compound; space group; system; method; result
AgTa2Se4; Pmm2; -; r²SCAN; mean atomic volume 24.3 Å³ per atom
intermetallic Fe₅Rh₂Pt; I4/mmm; -; r²SCAN; "ρλ along the worst axis 12.3 ×10⁻¹⁶ Ω m²; transport spin polarization 63 %"
Ba₂CuPtO₆ (barium copper platinum oxide); P3̄m1; -; r2SCAN+U; formation energy from the elements -1.68 eV per atom
Ba₂HFCl₂; P4̄m2; -; AM05; "mean high-frequency relative permittivity 3.315; n_avg (long-wavelength limit, mean over directions) 1.821; refractive index difference ne − no -0.005"
BaZrN2; P4/nmm; -; r2SCAN shifted to the HSE06 gap; "RI (long-wavelength limit) 2.53; high-frequency relative permittivity 6.41; RI at 589 nm 2.90; long-wavelength birefringence 0.149; Δn(589 nm) 0.114; direct absorption edge (α = 1 μm⁻¹) 2.07 eV"
intermetallic Pd₂NiSn₄; R3̄m; (101̄1) surface plane, 3.6 Å slab; MACE-MPA-0 (machine-learned potential); surface energy 0.61 J m-2
ordered ScSe₀.₂₅S₀.₇₅; Pm3̄m; V_Se[0] center, 32-atom supercell, referenced to the pure elements; SevenNet-l3i5 (machine-learned potential); E_form 3.40 eV
AlV₄Te₈ (aluminum vanadium telluride); F4̄3m; -; r2SCAN+rVV10; magnetic moment 0.54 μB/atom
intermetallic TiNiCuIn; F4̄3m; -; r²SCAN; "average Bader volume of Ti 10.5 Å^3; average Bader volume of Ni 15.4 Å^3; average Bader volume of Cu 14.3 Å^3; average Bader volume of In 17.2 Å^3"
HfNb₂S₆ (hafnium niobium sulfide); P3̄1m; -; rVV10; mean atomic volume 20.7 Å³ per atom
Cu2HfTe2S; C2/m; -; r2SCAN shifted to the HSE06 gap; "RI (long-wavelength limit) 3.48; high-frequency relative permittivity 12.1; RI at 589 nm 3.32; long-wavelength birefringence 0.842; Δn(589 nm) 0.821; direct absorption edge (α = 1 μm⁻¹) 0.75 eV"
intermetallic ThTcAl; Pnma; -; r²SCAN; "450 nm reflectance 58 %; 550 nm reflectance 55 %; 633 nm reflectance 54 %; 650 nm reflectance 54 %"